Task: estimate the r2SCAN result for Si2CO6 in C222.
Answer: volumetric mass density 2.626 g/cm^3, average nearest-neighbour interatomic distance 1.477 angstrom, cell length a 4.884 angstrom, b-axis lattice constant 8.105 angstrom, unit cell dimension c 5.244 angstrom and ⟨d⟩ from the C site to its 4 NNs 1.375 angstrom

Task: estimate the r2SCAN result for a vacancy–vacancy defect pair (V_O–V_O) in bixbyite indium oxide in Ia-3.
Answer: pair binding energy for V_O[+2] + V_O[+2] -> (V_O-V_O)[+4] (positive means attraction) -1.21 eV and pair binding energy for V_O[+1] + V_O[+1] -> (V_O-V_O)[+2] (positive means attraction) 0.71 eV

Task: estimate the r2SCAN result for a (10-12) slab of ruthenium trioxide (RuO3) in P6_322 (2 O termination above Ru, 2 O and Ru).
Answer: specific surface energy 0.62 J/m2

Q: What does r2SCAN give for NbTiInO6 in P-31c?
A: The valence-band hole effective mass within the ab plane is 5.2 m0 and the c-axis hole mass m_h,c is 1.0 m0.

Task: estimate the HSE06 result for the (11-20) ordered LiMg0.5Zn0.5N surface in R3m (6.9 Å slab).
Answer: average nearest-neighbour interatomic distance 1.996 angstrom, film thickness (nucleus to nucleus) 7.252 angstrom and shortest interatomic distance 1.939 angstrom

Task: estimate the r2SCAN result for TiZrN in Pmmn.
Answer: rms vibrational amplitude of zirconium along a single axis at T = 298 K 0.070 angstrom, rms vibrational amplitude of titanium along a single axis at T = 298 K 0.060 angstrom and rms vibrational amplitude of nitrogen along a single axis at T = 298 K 0.065 angstrom

Q: What does r2SCAN give for Cs2CaTa2O7 in I4/mmm?
A: The in-plane (ab) electron effective mass is 0.32 m0.

Q: What does PBEsol give for Ta3NbW2Cu2 in Pmm2?
A: The lowest Γ-point phonon frequency excluding acoustic modes (imaginary reported as negative) is 96.94 cm⁻¹, the λ is 0.715 and the mean free path of electrons at room temperature is 3.795 nm.

Q: What does r2SCAN give for RhYSr3O6 in R-3c?
A: The rms vibrational amplitude of strontium along a single axis at T = 298 K is 0.075 angstrom, the rms vibrational amplitude of yttrium along a single axis at T = 298 K is 0.063 angstrom, the rms vibrational amplitude of rhodium along a single axis at T = 298 K is 0.056 angstrom and the rms vibrational amplitude of oxygen along a single axis at T = 298 K is 0.081 angstrom.

Q: What does r2SCAN give for Ag2CuPd5 in I4/mmm?
A: The calculated band gap E_g is 0.00 eV.

Task: estimate the r2SCAN result for ordered Ta0.25Nb0.75Fe2 in R3m (ferromagnetic configuration).
Answer: V/N 13.6 A^3/atom

Q: What does r2SCAN give for Na6O5PBr in F-43m?
A: The V/N is 15.9 A^3/atom.

Task: estimate the r2SCAN+rVV10 result for C10H19Br2N3 in P21.
Answer: electron effective mass m* 5.40 m0

Q: What does HSE06 give for Hf on Si's site next to O on N's site in beta-Si3N4 in P63/m?
A: The pair binding energy for Hf_Si[0] + O_N[+1] -> (Hf_Si-O_N)[+1] (positive means attraction) is 0.71 eV.

Task: estimate the r2SCAN with HSE06 band edges result for Si on the N site (Si_N) in α-strontium cyanamide (multiplicity 4, Wyckoff letter c, fractional position 0.42, 0.25, 0.32) (remark: further charges may be stable).
Answer: no. of unpaired electrons for defect charge +3 0.00, no. of unpaired electrons for defect charge 0 1 and no. of unpaired electrons for defect charge -1 0.00

Q: What does r2SCAN+rVV10 with HSE06 band edges give for an interstitial H atom (H_i) in tungsten oxytetrabromide (WOBr4) in I4?
A: The no. of unpaired electrons for defect charge +1 is 0.00 and the no. of unpaired electrons for defect charge 0 is 1.

Task: estimate the PET-OMAD-S+D3(BJ) (machine-learned potential) result for ordered LiAlS0.5Se1.5 in C2.
Answer: V/N 21.1 A^3/atom

Task: estimate the r2SCAN+SOC result for C24H12B2N4S4 in P-1.
Answer: VB spin splitting 0.00 meV, spin-splitting coefficient α_VB 0.00 eV Å, conduction-band spin splitting 0.00 meV and conduction band spin splitting parameter α_c 0.00 eV Å

Task: estimate the HSE06 result for Hg2CdZnTe4 in P-42m.
Answer: calculated band gap E_g 0.85 eV

Task: estimate the r2SCAN result for SrPdPtGa2 in P4/nmm.
Answer: V/N 19.9 A^3/atom

Task: estimate the r2SCAN result for the (111) AlTiZr2 surface in Fm-3m (half a plane of Al termination above Zr).
Answer: specific surface energy 1.93 J/m2

Task: estimate the r2SCAN0 result for Ruddlesden-Popper barium orthostannate.
Answer: high-frequency dielectric constant ε_∞ 3.63, lowest zone-center optical phonon frequency 94 cm⁻¹ and highest zone-centre vibrational frequency including the LO shift 695 cm⁻¹

Task: estimate the r2SCAN result for ThKAsSe in R3m (elements: metals).
Answer: formation energy of the most stable exchange antisite pair 2.27 eV

Q: What does r2SCAN give for FeMn3B4 in Pm?
A: The net spin moment is 1.03 μB per atom.